DFT results

silver bismuth ruthenium oxide (AgBi2RuO8) in Cmmm, No. 65 by r2SCAN (remark: metallic, and in good metals electrons carry most of the heat) → bulk over shear modulus 2.69, longitudinal sound speed 5.24 km/s, transverse sound speed 2.61 km/s, mean sound speed 2.93 km/s, Debye temperature 371 K, minimum lattice thermal conductivity 1.1 W/(m K)
In5GaP5As in P3m1, No. 156 by PBEsol → lowest optical phonon at the zone centre (negative if imaginary) 31.94 cm⁻¹
NbNi5Zn4 in P4/mmm by r2SCAN → interband ε2 (3 eV) 9.2, interband ε2 (5 eV) 9.2
intermetallic NiHg4 in Im-3m, No. 229, (211) surface, top layer half a layer of Hg, then NiHg2 by r2SCAN → outer atoms move out from slab middle (Hg) -0.18 Å